DFT results

Calculations on diindium pentatelluride in I4/m (-1.5% equibiaxial strain in (001)) with PET-OMAD-S (machine-learned potential) (remark: without LO-TO splitting) yield a highest zone-center phonon of 189 cm-1.

Calculations on the strontium magnesium silicide SrMg2Si2 in I4/mmm with HSE06 yield a density of states within about 0.2 eV of the Fermi level of 0.183 states/eV per atom.

Calculations on Al on Si's site in stannite Cu2HgSiTe4 in I-42m with HSE06 yield a transition level above valence band (0/-1) of 0.02 eV and a transition level below conduction band (0/-1) of 0.82 eV.

Calculations on monolayer MoTe2 on Td-WTe2 with r²SCAN+rVV10 yield a unrelaxed work of separation of 0.298 J/m², a spacing of 3.49 Å, a work function of the contact of 4.70 eV and a change of vacuum level on adding the sheet of 0.0194 eV.

Calculations on the barium titanium nitride BaTiN2 in P4/nmm (absolute temperature 300 K) with r²SCAN yield a median free path (heat carriers) of 31 nm, a median speed (heat carriers) of 2.7 km/s and a median lifetime (heat carriers) of 13 ps.

Calculations on a substitutional indium impurity at the lead site in pyrite-type lead dioxide (on 1 of 8 sublattice sites) with SevenNet-l3i5 (machine-learned potential) yield a substitution energy of -0.57 eV.

With PBEsol, we obtain for BeCd3SeTe3 in Pmm2 an electron effective mass of 0.09 m_e.

With GLLB-SC, we obtain for ordered Cd0.5Zn0.5Te in Cm a calculated band gap of 1.48 eV.

With r²SCAN, we obtain for the yttrium gold arsenide YAuAs2 in Cmce a band centre from the Fermi level (filled shells, As 4p) of -3.08 eV.

Calculations on Ga2AlBP4 in Amm2 (-4.5% uniaxial strain along [010], other dimensions held) with r²SCAN (remark: doubtful) yield a static dielectric constant of 10.8.

With r²SCAN+rVV10, we obtain for RbSrPuBr6 in P-31c a magnetisation of 0.16 T.

Calculations on La12Co6Ag in Im-3 with r²SCAN yield a magnetic moment of 0.04 μB/atom.